First-principles data

compound & space group & method & result \\
\hline
scandium titanium nitride (Sc$_2$Ti$_2$N$_3$) & R$\bar{3}$m & r²SCAN & conventional cell volume (hexagonal axes, 21 atoms) 248.0 Å³ \\
intermetallic HfPd & Pmma & PBEsol & conventional cell volume 70.48 Å³; number of formula units Z 2 \\